Calculated properties

Compound, Space group, Functional, Remark, Total spin moment [μB per formula unit]
MnFeCo2As2, Pmc2_1, r²SCAN+rVV10, another spin order may be lower, 7.03
Sn15SiO32, Fmmm, r²SCANh, -, 0.00